Simulation summary

According to WC, LiAl2BiO6 in R3 has a cell volume (hexagonal axes) of 305.1 Å³, a number of formula units Z of 3 and a volume per atom of 10.17 Å³.